{"formula": "YPaS2", "sg": "R-3m, #166", "xc": "r2SCAN meta-GGA", "unit cell volume (hexagonal axes, Z = 3) [Å³]": 252.2}
{"formula": "AgAu3Sn2", "sg": "Cmcm", "xc": "r2SCAN meta-GGA", "unit cell volume [Å³]": 528.5, "number of atoms in the cell": 24, "volume per atom [Å³]": 22.02}
{"formula": "β-BaZrF6", "xc": "DFT (PBEsol)", "unit cell volume (32 atoms) [Å³]": 473.5, "volume per atom [Å³]": 14.80}
{"formula": "HfVS3Se", "sg": "Pm, #6", "xc": "rVV10", "unit cell volume (6 atoms) [Å³]": 126.6, "volume per atom [Å³]": 21.10}
{"formula": "Ba3SrN4Cl2", "sg": "P1, #1", "xc": "DFT (PBEsol)", "unit cell volume [Å³]": 217.6, "number of formula units Z": 1}
{"formula": "Hf2Pt5NiSi8", "sg": "Pm, #6", "xc": "DFT (PBEsol)", "unit cell volume (Z = 1) [Å³]": 248.2}
{"formula": "Mg3SiB4", "sg": "P-6m2", "xc": "r2SCAN meta-GGA", "unit cell volume [Å³]": 92.56, "number of formula units Z": 1, "volume per atom [Å³]": 11.57}
{"formula": "Ba3ZrSn2O9", "sg": "P-3m1", "xc": "r2SCAN meta-GGA", "unit cell volume (Z = 1) [Å³]": 215.1}
{"formula": "NiCu6Ge", "sg": "P4/mmm, #123", "xc": "HSE06 hybrid DFT", "unit cell volume (Z = 1) [Å³]": 97.04}
{"formula": "Nb2NiAl3", "sg": "R-3m, #166", "xc": "HSE06 hybrid DFT", "unit cell volume (hexagonal axes) [Å³]": 265.3, "number of formula units Z": 3}
{"formula": "YSc2InN4", "sg": "I-4m2, #119", "xc": "PET-MAD-S 1.6 (machine-learned potential)", "unit cell volume [Å³]": 201.0, "number of formula units Z": 2, "volume per atom [Å³]": 12.56}
{"formula": "defect chalcopyrite CdGa2Se4", "sg": "I-4", "xc": "DFT-LDA", "unit cell volume [Å³]": 341.1, "number of atoms in the cell": 14}
{"formula": "InGa", "sg": "Aem2, #39", "xc": "DFT-LDA", "unit cell volume [Å³]": 366.8, "number of atoms in the cell": 16}
{"formula": "Ga2TaO3", "sg": "P4/nmm, #129", "xc": "r2SCAN meta-GGA", "unit cell volume (12 atoms) [Å³]": 204.4, "volume per atom [Å³]": 17.03}
{"formula": "NbGe2", "sg": "Fddd, #70", "xc": "DFT (PBE)", "unit cell volume (24 atoms) [Å³]": 396.1, "volume per atom [Å³]": 16.51}
{"formula": "La2CoPdGe2N2", "sg": "P-4m2, #115", "xc": "r2SCAN meta-GGA", "unit cell volume [Å³]": 133.4, "number of formula units Z": 1}